Calculated properties

Q: What does r2SCAN give for tetragonal BaCa14La (P4/mmm, No. 123)?
A: The E_above_hull is 26 meV/atom, the crystal binding energy relative to isolated atoms is 2.17 eV/atom, the Fermi-level density of states is 0.98 per eV per atom, the bare linear specific-heat coefficient γ_b is 36.8 mJ/(mol K²) and the theoretical density is 1.96 g/cm^3.

Q: What does r2SCAN give for monoclinic Ag2Ga4Y3 (C2/m, No. 12)?
A: The E_above_hull is 24 meV/atom, the crystal binding energy relative to isolated atoms is 3.89 eV/atom, the Fermi-level density of states is 0.41 per eV per atom, the bare linear specific-heat coefficient γ_b is 8.64 mJ/(mol K²) and the theoretical density is 6.75 g/cm^3.

Q: What does PBEsol+DMFT give for tetragonal Sn2Ti (I4/mcm, No. 140)?
A: The electronic specific-heat coefficient γ is 5.358 mJ/(mol K²).

Q: What does r2SCAN give for hexagonal Ge3In6La7Pd5 (P-6, No. 174)?
A: The E_above_hull is 0.0 meV/atom, the crystal binding energy relative to isolated atoms is 4.43 eV/atom, the Fermi-level density of states is 0.55 per eV per atom, the bare linear specific-heat coefficient γ_b is 27.1 mJ/(mol K²) and the theoretical density is 7.72 g/cm^3.

Task: estimate the PBEsol+DMFT result for ScMo2Al2In2 (Imm2).
Answer: electronic specific-heat coefficient γ 9.793 mJ/(mol K²)

Task: estimate the r²SCAN+rVV10 result for Au2RuCl6 (C2/c).
Answer: E_above_hull 45 meV/atom, crystal binding energy relative to isolated atoms 3.00 eV/atom, Fermi-level density of states 0.30 per eV per atom, bare linear specific-heat coefficient γ_b 6.30 mJ/(mol K²), theoretical density 5.43 g/cm^3 and ΔH_f (incl. SOC) -0.525 eV/atom

Task: estimate the r2SCAN result for orthorhombic PtScZn (Cmcm, No. 63).
Answer: E_above_hull 0.0 meV/atom, crystal binding energy relative to isolated atoms 4.74 eV/atom, Fermi-level density of states 0.44 per eV per atom, bare linear specific-heat coefficient γ_b 3.15 mJ/(mol K²), theoretical density 9.88 g/cm^3 and ΔH_f (incl. SOC) -1.002 eV/atom

Task: estimate the r2SCAN result for orthorhombic BCaNiPt3 (Cmmm, No. 65).
Answer: E_above_hull 64 meV/atom, crystal binding energy relative to isolated atoms 5.63 eV/atom, Fermi-level density of states 0.47 per eV per atom, bare linear specific-heat coefficient γ_b 6.60 mJ/(mol K²), theoretical density 12.51 g/cm^3 and ΔH_f (incl. SOC) -0.617 eV/atom

Task: estimate the r2SCAN result for orthorhombic AgLa2S5Y (Cmc2_1, No. 36).
Answer: S_vib(50 K) 42.3 J/(mol K), S_vib(100 K) 113.4 J/(mol K), S_vib(200 K) 230.4 J/(mol K), S_vib(298 K) 311.4 J/(mol K), S_vib(600 K) 462.6 J/(mol K) and S_vib(1000 K) 576.0 J/(mol K)

Task: estimate the r2SCAN result for tetragonal ordered Mg0.5Zn2.5Ni2 (P4/mmm, No. 123).
Answer: E_above_hull 56 meV/atom, crystal binding energy relative to isolated atoms 2.97 eV/atom, Fermi-level density of states 0.41 per eV per atom, bare linear specific-heat coefficient γ_b 4.85 mJ/(mol K²) and theoretical density 7.73 g/cm^3

Task: estimate the r2SCAN result for rhombohedral NiPd3Sb8 (R-3, No. 148).
Answer: E_above_hull 13 meV/atom, crystal binding energy relative to isolated atoms 3.40 eV/atom, Fermi-level density of states 0.30 per eV per atom, bare linear specific-heat coefficient γ_b 8.4 mJ/(mol K²), theoretical density 8.31 g/cm^3 and ΔH_f (incl. SOC) -0.290 eV/atom

In experiments on S3Sc2 (Fddd), the standard entropy is 29.5 cal/(mol K) (298 K).
Q: What does PBEsol give for monoclinic S3Sc2 (C2/c, No. 15)?
A: The softest optical mode frequency at q = 0 (negative if unstable) is 107.6 1/cm, the mean linear expansion coefficient α at room temperature is 10.63 ppm/°C, the thermodynamic Grüneisen parameter γ_th at room temperature is 1.120, the heat capacity at constant pressure (300 K) is 113.35 J/(mol K) and the entropy S at T = 298.15 K is 130.70 J/(mol K).

Task: estimate the PBEsol+DMFT result for orthorhombic CoRhZr2 (Cmmm, No. 65).
Answer: electronic specific-heat coefficient γ 10.444 mJ/(mol K²)

Task: estimate the PBEsol+DMFT result for the (10-10) facet of hexagonal B2Fe (P6_3/mmc, No. 194) (film thickness 7.2 Å).
Answer: electronic specific-heat coefficient γ 6.486 mJ/(mol K²)

Measurements on InS (Pnnm) find a heat capacity of 48.1 J/(mol K) (298 K).
Task: estimate the r²SCAN+rVV10 result for InS (R3m).
Answer: constant-volume heat capacity (Cv, 50 K) 16.2 J/(mol K), constant-volume heat capacity (Cv, 100 K) 29.2 J/(mol K), constant-volume heat capacity (Cv, 200 K) 42.0 J/(mol K), constant-volume heat capacity (Cv, 298 K) 46.0 J/(mol K), constant-volume heat capacity (Cv, 600 K) 48.8 J/(mol K) and constant-volume heat capacity (Cv, 1000 K) 49.6 J/(mol K)

Q: What does r2SCAN give for NiSb2 with silver occupying 2 out of 8 nickel sites and indium occupying 8 out of 16 antimony sites (remark: it fails the test of stability)?
A: The relative formation volume ΔV_f/V_elements is -6.54 %, the ΔH_f is -0.126 eV/atom and the energy relative to the lowest-energy decomposition products is 0.097 eV/atom.